With DFT-r2SCAN, we obtain for triclinic BaBi₂F₁₂ [#1] (remark: signs depend on the cell's orientation) a second-order non-linear optical coefficient d33 of 1.13 pm/V, a second-order non-linear optical coefficient d32 of 0.82 pm/V, a second-order non-linear optical coefficient d31 of 0.65 pm/V, a second-order non-linear optical coefficient d22 of 0.51 pm/V, a second-order non-linear optical coefficient d11 of -0.31 pm/V and a second-order non-linear optical coefficient d23 of 0.31 pm/V.
Calculations on CuAu-ordered InAlAs2 [P-4m2] with DFT-r2SCAN (remark: signs depend on the cell's orientation) yield a second-order non-linear optical coefficient d31 of -55.2 pm/V.
Calculations on monoclinic BaAg₂SiTe₃S [#8] with DFT-r2SCAN (remark: signs depend on the cell's orientation) yield a second-order non-linear optical coefficient d13 of -33.9 pm/V, a second-order non-linear optical coefficient d31 of -14.2 pm/V, a second-order non-linear optical coefficient d12 of 10.3 pm/V, a second-order non-linear optical coefficient d11 of -7.67 pm/V, a second-order non-linear optical coefficient d33 of -6.95 pm/V and a second-order non-linear optical coefficient d32 of -4.25 pm/V.
Calculations on monoclinic MgGaAlTe₂Se₂ [#5] with DFT-r2SCAN (remark: signs depend on the cell's orientation) yield a second-order non-linear optical coefficient d16 of 33.1 pm/V, a second-order non-linear optical coefficient d23 of -28.5 pm/V, a second-order non-linear optical coefficient d22 of 5.09 pm/V and a second-order non-linear optical coefficient d14 of 2.17 pm/V.
Calculations on hexagonal BaZrGe₃O₉ [#188] with DFT-r2SCAN (remark: signs depend on the cell's orientation) yield a second-order non-linear optical coefficient d22 of -0.03 pm/V.
With DFT-r2SCAN, we obtain for gamma-SeO2 [Pmc21] (remark: signs depend on the cell's orientation) a second-order non-linear optical coefficient d33 of 6.45 pm/V, a second-order non-linear optical coefficient d31 of 6.05 pm/V and a second-order non-linear optical coefficient d32 of 1.53 pm/V.
Calculations on monoclinic AgZnGaS₃ [#8] with DFT-r2SCAN (remark: signs depend on the cell's orientation) yield a second-order non-linear optical coefficient d11 of -24.0 pm/V, a second-order non-linear optical coefficient d33 of 19.4 pm/V, a second-order non-linear optical coefficient d13 of 12.7 pm/V, a second-order non-linear optical coefficient d31 of 8.51 pm/V, a second-order non-linear optical coefficient d32 of 1.15 pm/V and a second-order non-linear optical coefficient d12 of -0.79 pm/V.
Calculations on hexagonal CsPb(CO₃)F [#187] with DFT-r2SCAN (remark: signs depend on the cell's orientation) yield a second-order non-linear optical coefficient d22 of 8.06 pm/V.
With DFT-r2SCAN, we obtain for hexagonal InGaS₃ [#169] (remark: signs depend on the cell's orientation) a second-order non-linear optical coefficient d33 of -10.6 pm/V and a second-order non-linear optical coefficient d31 of 3.87 pm/V.
Calculations on orthorhombic ordered Mg₀.₅Hg₀.₅Te [#31] with DFT-r2SCAN (remark: signs depend on the cell's orientation) yield a second-order non-linear optical coefficient d31 of -118 pm/V, a second-order non-linear optical coefficient d32 of 84.3 pm/V and a second-order non-linear optical coefficient d33 of -2.90 pm/V.
With DFT-r2SCAN, we obtain for orthorhombic Sr₃As₄ [#43] (remark: signs depend on the cell's orientation) a second-order non-linear optical coefficient d31 of 34.2 pm/V, a second-order non-linear optical coefficient d33 of 23.9 pm/V and a second-order non-linear optical coefficient d32 of 19.8 pm/V.
With DFT-r2SCAN, we obtain for monoclinic Ca₂Al₂SiO₇ [#4] (remark: signs depend on the cell's orientation) a second-order non-linear optical coefficient d22 of 0.27 pm/V, a second-order non-linear optical coefficient d14 of 0.20 pm/V, a second-order non-linear optical coefficient d23 of -0.15 pm/V and a second-order non-linear optical coefficient d16 of 0.15 pm/V.
Calculations on trigonal BaMg₂BiSb [#156] with DFT-r2SCAN (remark: signs depend on the cell's orientation) yield a second-order non-linear optical coefficient d33 of -12.2 pm/V, a second-order non-linear optical coefficient d22 of -4.49 pm/V and a second-order non-linear optical coefficient d31 of -3.28 pm/V.
With DFT-r2SCAN, we obtain for orthorhombic LiCdPO₄ [#33] (remark: signs depend on the cell's orientation) a second-order non-linear optical coefficient d32 of 0.09 pm/V, a second-order non-linear optical coefficient d33 of -0.08 pm/V and a second-order non-linear optical coefficient d31 of 0.01 pm/V.
With DFT-r2SCAN, we obtain for CrN2 [P-6m2] (remark: signs depend on the cell's orientation) a second-order non-linear optical coefficient d22 of -50.9 pm/V.
Calculations on KMgPO4·6H2O [Pmn21] with DFT-r2SCAN (remark: signs depend on the cell's orientation) yield a second-order non-linear optical coefficient d33 of 0.85 pm/V, a second-order non-linear optical coefficient d31 of -0.49 pm/V and a second-order non-linear optical coefficient d32 of -0.48 pm/V.
Calculations on orthorhombic AgZnPS₄ [#33] with DFT-r2SCAN (remark: signs depend on the cell's orientation) yield a second-order non-linear optical coefficient d33 of 19.9 pm/V, a second-order non-linear optical coefficient d31 of -10.5 pm/V and a second-order non-linear optical coefficient d32 of -8.69 pm/V.
With DFT-r2SCAN, we obtain for WMo3Se8 [P-6m2] (remark: signs depend on the cell's orientation) a second-order non-linear optical coefficient d22 of -6.00 pm/V.
Calculations on triclinic Sr₆Bi₂O₁₁ [#1] with DFT-r2SCAN (remark: signs depend on the cell's orientation) yield a second-order non-linear optical coefficient d33 of 0.25 pm/V, a second-order non-linear optical coefficient d16 of 0.17 pm/V, a second-order non-linear optical coefficient d32 of 0.11 pm/V and a second-order non-linear optical coefficient d31 of -0.01 pm/V.
With DFT-r2SCAN, we obtain for AgHgAsS3 [Cc] (remark: signs depend on the cell's orientation) a second-order non-linear optical coefficient d12 of -44.5 pm/V, a second-order non-linear optical coefficient d33 of -40.6 pm/V, a second-order non-linear optical coefficient d11 of 24.9 pm/V, a second-order non-linear optical coefficient d31 of 23.3 pm/V, a second-order non-linear optical coefficient d32 of 22.3 pm/V and a second-order non-linear optical coefficient d13 of 12.3 pm/V.
Calculations on rhombohedral Ga₃O₃(AsO₄) [#160] with DFT-r2SCAN (remark: signs depend on the cell's orientation) yield a second-order non-linear optical coefficient d33 of 0.68 pm/V, a second-order non-linear optical coefficient d31 of -0.41 pm/V and a second-order non-linear optical coefficient d22 of -0.18 pm/V.
Calculations on AgAlSeS [I212121] with DFT-r2SCAN (remark: signs depend on the cell's orientation) yield a second-order non-linear optical coefficient d14 of -6.69 pm/V.
With DFT-r2SCAN, we obtain for rhombohedral ZnTi(SO₄)₃ [#161] (remark: signs depend on the cell's orientation) a second-order non-linear optical coefficient d31 of 3.90 pm/V, a second-order non-linear optical coefficient d22 of 3.03 pm/V and a second-order non-linear optical coefficient d33 of -2.99 pm/V.
With DFT-r2SCAN, we obtain for orthorhombic NaAg(NO₂)₂ [#43] (remark: signs depend on the cell's orientation) a second-order non-linear optical coefficient d32 of -8.10 pm/V, a second-order non-linear optical coefficient d31 of -2.45 pm/V and a second-order non-linear optical coefficient d33 of 1.62 pm/V.
Calculations on monoclinic ZnGa₂Se₂S₂ [#5] with DFT-r2SCAN (remark: signs depend on the cell's orientation) yield a second-order non-linear optical coefficient d16 of 24.5 pm/V, a second-order non-linear optical coefficient d23 of -24.0 pm/V, a second-order non-linear optical coefficient d22 of 1.82 pm/V and a second-order non-linear optical coefficient d14 of 1.11 pm/V.
Calculations on orthorhombic Cu₃TaTe₂S₂ [#35] with DFT-r2SCAN (remark: signs depend on the cell's orientation) yield a second-order non-linear optical coefficient d31 of 23.3 pm/V, a second-order non-linear optical coefficient d33 of -20.5 pm/V and a second-order non-linear optical coefficient d32 of -4.43 pm/V.
Calculations on orthorhombic BaAl₄S₇ [#31] with DFT-r2SCAN (remark: signs depend on the cell's orientation) yield a second-order non-linear optical coefficient d33 of -5.24 pm/V, a second-order non-linear optical coefficient d31 of 2.59 pm/V and a second-order non-linear optical coefficient d32 of 1.93 pm/V.
With DFT-r2SCAN, we obtain for tetragonal MgTaVO₆ [#102] (remark: signs depend on the cell's orientation) a second-order non-linear optical coefficient d31 of 12.7 pm/V and a second-order non-linear optical coefficient d33 of 7.26 pm/V.
Calculations on orthorhombic BaCaMgP₂ [#36] with DFT-r2SCAN (remark: signs depend on the cell's orientation) yield a second-order non-linear optical coefficient d33 of -34.5 pm/V, a second-order non-linear optical coefficient d31 of -4.09 pm/V and a second-order non-linear optical coefficient d32 of 0.80 pm/V.
Calculations on Y4Ti2Nb2O15 [Imm2] with DFT-r2SCAN (remark: signs depend on the cell's orientation) yield a second-order non-linear optical coefficient d33 of -10.2 pm/V, a second-order non-linear optical coefficient d31 of -4.07 pm/V and a second-order non-linear optical coefficient d32 of -2.04 pm/V.
With DFT-r2SCAN, we obtain for triclinic Sc₁₁Nb₃O₂₄ [#1] (remark: signs depend on the cell's orientation) a second-order non-linear optical coefficient d22 of -0.78 pm/V, a second-order non-linear optical coefficient d11 of 0.63 pm/V, a second-order non-linear optical coefficient d33 of -0.54 pm/V, a second-order non-linear optical coefficient d32 of 0.53 pm/V, a second-order non-linear optical coefficient d23 of -0.33 pm/V and a second-order non-linear optical coefficient d12 of 0.27 pm/V.
Calculations on orthorhombic ZnGaON [#26] with DFT-r2SCAN (remark: signs depend on the cell's orientation) yield a second-order non-linear optical coefficient d33 of -7.79 pm/V, a second-order non-linear optical coefficient d32 of 2.07 pm/V and a second-order non-linear optical coefficient d31 of 0.01 pm/V.